Computed values

Formula  Symmetry  System  Method  Result
cubic Na<sub>8</sub>SnP<sub>4</sub>  Fd-3m  119Sn nuclear gamma resonance (NGR) spectrum  DFT (r2SCAN)  chemical isomer shift of tin relative to SnO<sub>2</sub> or CaSnO<sub>3</sub> 1.54 mm/s; Sn quadrupole splitting 0.00 mm/s
monoclinic SnCuNa3Se4  P21/c, monoclinic  tin-119 Mössbauer spectra  r²SCAN+rVV10  chemical isomer shift of tin relative to SnO<sub>2</sub> or CaSnO<sub>3</sub> 1.58 mm/s; Sn quadrupole splitting -0.21 mm/s; electric field gradient V<sub>zz</sub> at Sn 2.43 ×10²¹ V/m²; EFG asymmetry parameter η at the Sn site 0.59
SnAs2Te4  Cmcm  119Sn Mössbauer spectrum  r²SCAN+rVV10  chemical isomer shift of tin relative to SnO<sub>2</sub> or CaSnO<sub>3</sub> 3.27 mm/s; Sn quadrupole splitting -1.78 mm/s; electric field gradient V<sub>zz</sub> at Sn 21.1 ×10²¹ V/m²; EFG asymmetry parameter η at the Sn site 0.30
LaTiSn  P4/nmm  119Sn Mössbauer spectrum  DFT (r2SCAN)  chemical isomer shift of tin relative to SnO<sub>2</sub> or CaSnO<sub>3</sub> 1.77 mm/s; EFG asymmetry parameter η at the Sn site 0.00
tetragonal BaPd<sub>2</sub>SnAs  P4/nmm  119Sn nuclear gamma resonance (NGR) spectrum  DFT (r2SCAN)  chemical isomer shift of tin relative to SnO<sub>2</sub> or CaSnO<sub>3</sub> 1.95 mm/s; Sn quadrupole splitting 1.21 mm/s; electric field gradient V<sub>zz</sub> at Sn -14.6 ×10²¹ V/m²; EFG asymmetry parameter η at the Sn site 0.00
monoclinic Ba<sub>2</sub>Ga<sub>2</sub>Sn  C2/m  119Sn nuclear gamma resonance (NGR) spectrum  DFT (r2SCAN)  chemical isomer shift of tin relative to SnO<sub>2</sub> or CaSnO<sub>3</sub> 1.91 mm/s; Sn quadrupole splitting 1.06 mm/s; electric field gradient V<sub>zz</sub> at Sn -12.7 ×10²¹ V/m²
rhombohedral Ag<sub>3</sub>Sn<sub>3</sub>Se<sub>8</sub>  R-3m  119Sn nuclear gamma resonance (NGR) spectrum  r²SCAN+rVV10  chemical isomer shift of tin relative to SnO<sub>2</sub> or CaSnO<sub>3</sub> 1.53 mm/s; Sn quadrupole splitting -0.45 mm/s; electric field gradient V<sub>zz</sub> at Sn 5.37 ×10²¹ V/m²; EFG asymmetry parameter η at the Sn site 0.29
monoclinic SnAsN  P2<sub>1</sub>/c  119Sn nuclear gamma resonance (NGR) spectrum  r²SCAN+rVV10  chemical isomer shift of tin relative to SnO<sub>2</sub> or CaSnO<sub>3</sub> 2.53 mm/s; Sn quadrupole splitting 0.04 mm/s; electric field gradient V<sub>zz</sub> at Sn -0.50 ×10²¹ V/m²; EFG asymmetry parameter η at the Sn site 0.70
ScZr3Sn2  P-4m2  119Sn Mössbauer spectrum  DFT (r2SCAN)  chemical isomer shift of tin relative to SnO<sub>2</sub> or CaSnO<sub>3</sub> 1.66 mm/s; Sn quadrupole splitting 0.29 mm/s; electric field gradient V<sub>zz</sub> at Sn -3.43 ×10²¹ V/m²; EFG asymmetry parameter η at the Sn site 0.15
tetragonal AgAu<sub>7</sub>In<sub>2</sub>Sn<sub>2</sub>  I4/mmm  119Sn nuclear gamma resonance (NGR) spectrum  DFT (r2SCAN)  chemical isomer shift of tin relative to SnO<sub>2</sub> or CaSnO<sub>3</sub> 2.47 mm/s; Sn quadrupole splitting -0.04 mm/s
hexagonal Rh<sub>3</sub>Sn  P6<sub>3</sub>/mmc  119Sn nuclear gamma resonance (NGR) spectrum  DFT (r2SCAN)  chemical isomer shift of tin relative to SnO<sub>2</sub> or CaSnO<sub>3</sub> 1.31 mm/s; Sn quadrupole splitting 0.12 mm/s; electric field gradient V<sub>zz</sub> at Sn -1.42 ×10²¹ V/m²; EFG asymmetry parameter η at the Sn site 0.00
rhombohedral SnTaV<sub>3</sub>O<sub>12</sub>  R3c  119Sn nuclear gamma resonance (NGR) spectrum  DFT (r2SCAN)  chemical isomer shift of tin relative to SnO<sub>2</sub> or CaSnO<sub>3</sub> -0.16 mm/s; Sn quadrupole splitting -0.05 mm/s; electric field gradient V<sub>zz</sub> at Sn 0.62 ×10²¹ V/m²; EFG asymmetry parameter η at the Sn site 0.00